Computed values

[r2SCAN+D4] orthorhombic Pd₂Al in Pnma: cell volume V = 170.4 Å³, number of formula units Z = 4, volume per atom = 14.20 Å³
[r²SCAN] cubic MgTiIrGa in F-43m: cell volume V = 238.5 Å³, number of formula units Z = 4
[AM05] orthorhombic SnGe₂O₆ in C222: cell volume V = 330.0 Å³, number of atoms in the cell = 18, volume per atom = 18.33 Å³
[Stillinger-Weber (force field)] monoclinic Cd₆S₃Se₂Te in Cm: cell volume V = 652.1 Å³, number of atoms in the cell = 24